Calculated properties

With r²SCAN, we obtain for BaRhSn3 (I4mm) an interband ε2 (3 eV) of 12 and an interband ε2 (5 eV) of 7.7.
Calculations on Pd2AuGa (P4/mmm) with r²SCAN yield an interband ε2 (3 eV) of 13 and an interband ε2 (5 eV) of 6.0.
With r²SCAN, we obtain for Ni2RhZn3 (Cmmm) an interband ε2 (3 eV) of 8.4 and an interband ε2 (5 eV) of 9.3.
Calculations on BaCuAl (Pnma) with r²SCAN yield an interband ε2 (3 eV) of 7.4 and an interband ε2 (5 eV) of 4.5.
With r²SCAN, we obtain for FeCo5 (Cmmm) an interband ε2 (3 eV) of 18 and an interband ε2 (5 eV) of 4.3.
Calculations on Ni2PtSb (P4/mmm) with r²SCAN yield an interband ε2 (3 eV) of 13 and an interband ε2 (5 eV) of 9.7.
Calculations on Y4NiB14 (P4/mnc) with r²SCAN yield an interband ε2 (0.5 eV) of 83, an interband ε2 (0.75 eV) of 38, an interband ε2 (1 eV) of 21, an interband ε2 (1.25 eV) of 18, an interband ε2 (1.5 eV) of 16 and an interband ε2 (2 eV) of 12.
With r²SCAN, we obtain for Mg3Rh4Si (I4/mmm) an interband ε2 (3 eV) of 10 and an interband ε2 (5 eV) of 5.9.
Calculations on C1b MnCoSb with r²SCAN yield an interband ε2 (3 eV) of 15 and an interband ε2 (5 eV) of 10.
With r²SCAN, we obtain for Y2Pd4CuSb3 (P-4m2) an interband ε2 (0.5 eV) of 65, an interband ε2 (0.75 eV) of 46, an interband ε2 (1 eV) of 27, an interband ε2 (1.25 eV) of 19, an interband ε2 (1.5 eV) of 16 and an interband ε2 (2 eV) of 10.
With r²SCAN, we obtain for YbCu2 (P63/mmc) an interband ε2 (3 eV) of 10 and an interband ε2 (5 eV) of 4.7.
With r²SCAN, we obtain for ScCoC (C2/m) an interband ε2 (3 eV) of 11 and an interband ε2 (5 eV) of 9.0.